Simulation summary

Calculations on Ca2TaO3 (Immm) with DFT-r2SCAN yield a maximum first-shell bond length around calcium of 2.373 Å.

Calculations on BaCaTi2O6 (Amm2) ((010) biaxial strain, ε = +3%) with DFT-r2SCAN yield a maximum first-shell bond length around calcium of 3.040 Å and a strain perpendicular to the (010) plane of -1.344 %.